First-principles data

Q: What does r2SCAN give for AuCoS₂ (space group R3̄m)?
A: The volume of the unit cell (hexagonal axes, Z = 3) is 201.9 Å³.

Q: What does r2SCAN give for Be(OH)F (space group Pmn21)?
A: The volume of the unit cell (8 atoms) is 65.52 Å³ and the volume per atom is 8.190 Å³.

Task: estimate the r2SCAN result for Na₇Ba₄CaMg₄SiO₄(PO₄)₇ (space group P1).
Answer: volume of the unit cell (Z = 1) 681.5 Å³

Q: What does r²SCANh give for Na2YInO4 (space group P2/m)?
A: The volume of the unit cell (Z = 1) is 103.8 Å³.

Task: estimate the PET-MAD-S 1.6 (machine-learned potential) result for In4Sb3As (space group P-43m).
Answer: volume of the unit cell 265.9 Å³ and number of atoms in the cell 8

Task: estimate the r2SCAN result for Zr5Ni3 (space group P-4m2).
Answer: volume of the unit cell 142.3 Å³ and number of atoms in the cell 8

Q: What does LDA give for SbScSeTe₂ (space group R3m)?
A: The volume of the unit cell (hexagonal axes) is 410.8 Å³ and the number of atoms in the cell is 15.

Q: What does SevenNet-0 (machine-learned potential) give for ScGeSbTe₄ (space group Cccm)?
A: The volume of the unit cell is 867.9 Å³, the number of formula units Z is 4 and the volume per atom is 31.00 Å³.

Q: What does PBEsol give for CdBe3SSe3 (space group R3m)?
A: The volume of the unit cell (hexagonal axes) is 450.4 Å³, the number of atoms in the cell is 24 and the volume per atom is 18.77 Å³.

Task: estimate the PBE result for MnFePdNi2Pt3 (space group Amm2).
Answer: volume of the unit cell (Z = 2) 221.4 Å³ and volume per atom 13.84 Å³

Task: estimate the r²SCAN+rVV10 result for Rb₃Sm₂TbTe₆ (space group C2/m).
Answer: volume of the unit cell 901.9 Å³ and number of atoms in the cell 24

Task: estimate the r²SCAN+rVV10 result for Tl₂CdTe₂ (space group P2₁/c).
Answer: volume of the unit cell (Z = 4) 661.2 Å³

Task: estimate the r²SCAN+D3(BJ) result for Ti₂Sn₂S₅Se₃ (space group P3m1).
Answer: volume of the unit cell 266.8 Å³ and number of formula units Z 1

Task: estimate the PET-OMat-S (machine-learned potential) result for beta′-AgZn (space group Pm-3m).
Answer: volume of the unit cell (2 atoms) 32.29 Å³ and volume per atom 16.15 Å³

Task: estimate the PBE+D3(BJ) result for NaSe₂NbO₇ (space group Cmcm).
Answer: volume of the unit cell (44 atoms) 612.9 Å³ and volume per atom 13.93 Å³

Q: What does r2SCAN give for URhGe (space group Pnma)?
A: The volume of the unit cell (12 atoms) is 227.8 Å³.

Task: estimate the r²SCAN+rVV10 result for Zn2TiPbO6 (space group R3).
Answer: volume of the unit cell (hexagonal axes) 333.5 Å³, number of formula units Z 3 and volume per atom 11.12 Å³

Task: estimate the PET-OMat-S (machine-learned potential) result for TaWMoRh (space group P4mm).
Answer: volume of the unit cell (Z = 1) 64.32 Å³

Q: What does PBEsol give for Pt₄GaGe (space group P4/mmm)?
A: The volume of the unit cell is 97.16 Å³ and the number of atoms in the cell is 6.

Q: What does LDA give for PtPd₂In (space group P4/mmm)?
A: The volume of the unit cell is 61.14 Å³, the number of formula units Z is 1 and the volume per atom is 15.29 Å³.

Q: What does r²SCAN+rVV10 give for CsTaO₃ (space group R3m)?
A: The volume of the unit cell (hexagonal axes) is 216.6 Å³ and the number of formula units Z is 3.

Q: What does vdW-DF give for face-centered cubic Pd?
A: The volume of the unit cell is 65.07 Å³, the number of atoms in the cell is 4 and the volume per atom is 16.27 Å³.

Q: What does HSE06 give for CuAlSSe (space group I2₁2₁2₁)?
A: The volume of the unit cell is 322.7 Å³ and the number of atoms in the cell is 16.

Q: What does r²SCAN+rVV10 give for HgSbF7 (space group Pnma)?
A: The volume of the unit cell is 621.7 Å³ and the number of formula units Z is 4.

Task: estimate the PBEsol result for In₂Al₃As₅ (space group Imm2).
Answer: volume of the unit cell (20 atoms) 495.5 Å³ and volume per atom 24.77 Å³

Task: estimate the PBEsol result for Sr4Te3S (space group Pm-3m).
Answer: volume of the unit cell 271.4 Å³ and number of atoms in the cell 8

Task: estimate the HSE12 result for Ag₂GaAlO₄ (space group I4̄).
Answer: volume of the unit cell (16 atoms) 210.0 Å³

Q: What does r2SCAN give for Ti₆GaSb₂ (space group P6̄2m)?
A: The volume of the unit cell (Z = 1) is 162.6 Å³.

Task: estimate the OFR2 result for tetragonal TiRh.
Answer: volume of the unit cell (2 atoms) 29.06 Å³

Task: estimate the PET-OMat-S (machine-learned potential) result for MnNiSe3 (space group R-3).
Answer: volume of the unit cell (hexagonal axes, Z = 6) 548.2 Å³

Q: What does PBEsol give for BeZnS2 (space group Pmc21)?
A: The volume of the unit cell (Z = 2) is 132.6 Å³ and the volume per atom is 16.58 Å³.

Task: estimate the PBE+U result for YRu₂VO₇ (space group C2/c).
Answer: volume of the unit cell (Z = 4) 498.5 Å³